Calculated properties

At the r²SCAN + spin-orbit coupling level, conduction-band electrons in orthorhombic Ba$_2$ScGaO$_5$ in Imma shows a Seebeck coefficient (1e+18 cm⁻³ doping, 300 K) of -432 μV K⁻¹, a Seebeck coefficient (1e+19 cm⁻³ doping, 300 K) of -239 μV K⁻¹, a Seebeck coefficient (1e+20 cm⁻³ doping, 300 K) of -85 μV K⁻¹ and a Seebeck coefficient (1e+21 cm⁻³ doping, 300 K) of -22 μV K⁻¹.
At the r²SCAN+rVV10 level, the hexagonal Mg$_3$BN$_3$(10$\bar{1}$0)/orthorhombic Ag$_2$O$_3$(110) interface shows a work of separation W$_{sep}$ of 2.74 J/m², a shortest distance across the interface of 1.26 Å and an interface dipole potential step ΔV of -2.32 eV.
At the r²SCAN+rVV10 shifted to the HSE06 gap level, C13H13N3O3 in P-1 shows a calculated absorption onset energy minus bandgap of 0.01 eV, a photon energy hν at the 10 per micron onset of direct absorption of 2.24 eV and an ideal PCE at 0.5 μm absorber thickness (direct transitions only) of 22.1 %.
According to r2SCAN, cubic BaYB$_{12}$ in Fm$\bar{3}$m has a real part of the relative permittivity at 633 nm of 4.8 and an imaginary permittivity ε″ at 633 nm of 1.1.